Simulation summary

When a hexagonal NbSe₂ (0001)/orthorhombic NiSi (111) junction is calculated with r2SCAN+rVV10, the shortest distance across is 2.21 Å.
When a cubic HfW₂ (110)/tetragonal CuInS₂ (110) junction is calculated with r2SCAN+rVV10, the shortest distance across is 2.31 Å and the interface dipole is -0.68 eV.
When C2/m Pt3Si(10-1) on I-42d CuBSe2(101) is calculated with r2SCAN+rVV10, the shortest distance across is 2.28 Å and the interface dipole is 0.529 eV.
When Pnma Ru2Si(010) on Fm-3m Cs2ZrCl6(110) is calculated with r2SCAN+rVV10, the shortest distance across is 2.49 Å and the interface dipole is 0.943 eV.